Simulation summary

Formula, Space group, System, Method, Remark, Result
Ta2Rh5Ni, Pbam, "neutral Rh vacancy (site 3 of 3), 32-atom cell, from the pure elements", optB86b-vdW, doubtful: it includes the strain energy of another functional's geometry, formation energy E_f 2.68 eV
CdSiN₂, No. 122, -, r2SCAN meta-GGA, signs depend on the cell's orientation, ionic Pockels coefficient r63 0.11 pm/V; ionic Pockels coefficient r41 0.30 pm/V
C12H22N4O10, P-1, -, r2SCAN+rVV10 shifted to the HSE06 gap, -, direct absorption edge (α = 1 μm⁻¹) 6.21 eV; calculated absorption threshold measured from the band-gap energy 0.25 eV; direct absorption edge (α = 10 μm⁻¹) 6.50 eV; coefficient of direct absorption for 589 nm light 0.00 per μm; maximum theoretical PV efficiency for a 0.5-micrometer-thick absorber (direct absorption only) 0.0 %
Sn(110) (I4₁/amd)/Nb₂B₃(010) (Cmcm) junction, -, -, r2SCAN+rVV10, -, work of separation W_sep 2.92 J/m²; shortest nearest-neighbor distance across the interface 2.78 Å; work function difference (Sn minus Nb₂B₃) 0.366 eV
CaRh₂GeSi, No. 107, -, r2SCAN meta-GGA, -, shortest Rh–Si distance 2.36 Å; shortest Rh–Ge distance 2.46 Å; shortest Ca–Ge distance 3.16 Å
β-KBiS₂, -, "S-on-Bi antisite (SBi), at the chemical potential limit most favorable to the defect", r2SCAN+rVV10 with HSE06 band edges, further charges may be stable, defect formation energy E^f for a mid-gap Fermi level 1.66 eV
Fm-3m Al(110) on Imma Ca3GeO(121), -, -, r2SCAN+rVV10 with HSE06 band edges, this method failed a lab check: a barrier's change between two metals on one substrate, Ec − EF at the interface 0.84 eV; EF − Ev at the interface -0.23 eV
Rb₃Tl₂I₅, No. 12, -, r2SCAN shifted to the HSE06 gap + spin-orbit coupling, -, refractive index at 589 nm nearly normal to the ab plane 2.04; index of refraction at 5° to the a-axis for a wavelength of 589 nm 2.07; refractive index nb at 589 nm 2.09
Sr₂Rh₃Zn, No. 166, -, r2SCAN meta-GGA, -, Sr 4d projected DOS at the Fermi level (states/eV per Sr atom) 0.15; Rh 4d projected DOS at the Fermi level (states/eV per Rh atom) 0.84; Zn 3d projected DOS at the Fermi level (states/eV per Zn atom) 0.017
Cu₆Ag, No. 139, -, r2SCAN meta-GGA, "metallic, and in good metals electrons carry most of the heat", Pugh ratio (K/G) 3.30; longitudinal acoustic velocity 4.73 km s⁻¹; speed of sound (transverse waves) 2.20 km s⁻¹; Debye velocity 2.48 km s⁻¹; θD 319 K; κ_min 0.95 W m-1 K-1
MnGa₂, No. 191, -, DFT (PBEsol), -, formation energy per atom 0.13 eV per atom
Cd2Hg3Se5, R3m, -, DFT (PBEsol), without LO-TO splitting, highest optical phonon frequency at Γ 187 cm^-1